First-principles data

When AlSi2B4O5N4(OH) (space group P1) is calculated with G0W0 with the Bethe-Salpeter equation (from r2SCAN) (remark: estimated for the indirect exciton, with the direct one at 5.81 eV), the calculated optical gap E_opt from G_0W_0 plus the Bethe-Salpeter equation is 5.04 eV. When Lu2(CN2)3 (space group R32) is calculated with G0W0 with the Bethe-Salpeter equation (from r2SCAN), the calculated optical gap E_opt from G_0W_0 plus the Bethe-Salpeter equation is 4.86 eV, the lowest direct excitonic transition energy from G₀W₀ and the Bethe–Salpeter equation is 4.90 eV and the calculated binding energy of the exciton associated with the optical gap is 1.01 eV.